Computed values

Calculations on As$_9$MgMnSb$_3$Sn$_6$Zn$_4$ in P1, #1 with r2SCAN+rVV10 yield a formation enthalpy of -0.20 eV atom⁻¹.
Calculations on FNa$_2$O$_2$Y in P$\bar{3}$m1, #164 with r²SCAN yield a formation enthalpy of -3.01 eV atom⁻¹.
With HSE, we obtain for Be$_{11}$Se$_{12}$Yb in P31m, #157 a formation enthalpy of -0.96 eV atom⁻¹.
Calculations on TiZr3SSe7 in P3m1 with rVV10 yield a formation enthalpy of -1.29 eV atom⁻¹.
Calculations on BrH$_2$Y in R$\bar{3}$m, #166 with r2SCAN+rVV10 yield a formation enthalpy of -1.26 eV atom⁻¹.
With PET-OMat-S (machine-learned potential), we obtain for MgTe$_2$Zn in P3m1, #156 a formation enthalpy of -0.66 eV atom⁻¹.
Calculations on IrTi$_4$ in I4/m, #87 with vdW-DF-cx yield a formation enthalpy of -0.46 eV atom⁻¹.
With LDA, we obtain for Al$_3$MoRu$_4$ in P4/mmm, #123 a formation enthalpy of -0.53 eV atom⁻¹.